First-principles data

AlCu6Ti5 (Immm), under biaxial strain of -0.8% in the (010) plane by HSE06 → theoretical band gap 0.0 eV
IrAg2RbCl6 (R-3) by r2SCAN+rVV10 shifted to the HSE06 gap → refractive index at long wavelengths 1.83, electronic permittivity 3.36, refractive index at 589 nm 1.87, birefringence at long wavelengths 0.060, birefringence at 589 nm 0.070, Abbe number 29
CrB-type tungsten monoboride by r2SCAN → magnetic moment 0.0 μB per atom
YZnAl (P63/mmc), on the lattice of YZnSn by r2SCAN+SOC → density of states within about 0.4 eV of the Fermi level 0.601 states/eV per atom
Mo2SeS3 (P3m1) by HSE06 with spin–orbit coupling → undoped carriers of each sign (600 K) 1.1e+15 per cm³, undoped carriers of each sign (900 K) 8.3e+16 per cm³
AgMnPuO6 (P-31c) by r2SCAN+U → field gradient Vzz (Ag) -2.75 ×10²¹ V/m², field gradient's asymmetry (Ag) 0.00, field gradient Vzz (Mn) -0.01 ×10²¹ V/m², field gradient's asymmetry (Mn) 0.00, quadrupole coupling size (Mn) 0.080 MHz, highest NQR line (Mn) 0.024 MHz
Na2PSe2S (C2/m) by r2SCAN+rVV10 → energy above hull 7 meV/atom, cohesive energy 3.27 eV/atom, density 3.03 g/cm³
PbBa2F6 (Immm) by LDA (VWN) → theoretical band gap 4.8 eV